Calculated properties

Ta3Ga (I-4) / r2SCAN meta-GGA / energy above hull: 54 meV/atom / cohesive energy: 6.86 eV/atom / states at Fermi level: 0.71 per eV per atom / unenhanced Sommerfeld coefficient: 6.68 mJ/(mol K²) / density: 14.63 g/cm³ / formation energy with spin-orbit coupling: -0.189 eV/atom
trigonal BaSn₂ (P3̄m1) / r2SCAN meta-GGA / energy above hull: 0.0 meV/atom / cohesive energy: 3.55 eV/atom / states at Fermi level: 0.04 per eV per atom / unenhanced Sommerfeld coefficient: 0.24 mJ/(mol K²) / density: 5.77 g/cm³ / formation energy with spin-orbit coupling: -0.699 eV/atom
hexagonal Ti₄AlC₂As (P6̄m2) / r2SCAN meta-GGA / energy above hull: 49 meV/atom / cohesive energy: 5.94 eV/atom / states at Fermi level: 0.55 per eV per atom / unenhanced Sommerfeld coefficient: 10.32 mJ/(mol K²) / density: 4.85 g/cm³
TiWB (Cmcm) / r2SCAN meta-GGA / energy above hull: 7 meV/atom / cohesive energy: 6.89 eV/atom / states at Fermi level: 0.45 per eV per atom / unenhanced Sommerfeld coefficient: 3.18 mJ/(mol K²) / density: 10.95 g/cm³ / formation energy with spin-orbit coupling: -0.600 eV/atom
orthorhombic PtCuAg₂ (Pmm2) / r2SCAN meta-GGA / energy above hull: 83 meV/atom / cohesive energy: 3.84 eV/atom / states at Fermi level: 0.29 per eV per atom / unenhanced Sommerfeld coefficient: 2.76 mJ/(mol K²) / density: 12.82 g/cm³ / formation energy with spin-orbit coupling: 0.003 eV/atom
tetragonal La₄PdZn₃ (P4/mmm) / r2SCAN meta-GGA / energy above hull: 19 meV/atom / cohesive energy: 3.47 eV/atom / states at Fermi level: 0.87 per eV per atom / unenhanced Sommerfeld coefficient: 16.48 mJ/(mol K²) / density: 6.84 g/cm³
BaNi2AsP (I4mm) / r2SCAN meta-GGA / energy above hull: 66 meV/atom / cohesive energy: 4.33 eV/atom / states at Fermi level: 0.69 per eV per atom / unenhanced Sommerfeld coefficient: 8.15 mJ/(mol K²) / density: 6.24 g/cm³
rhombohedral Sc₄C₂F (R3̄m) / r2SCAN meta-GGA / energy above hull: 30 meV/atom / cohesive energy: 5.91 eV/atom / states at Fermi level: 0.49 per eV per atom / unenhanced Sommerfeld coefficient: 8.12 mJ/(mol K²) / density: 3.51 g/cm³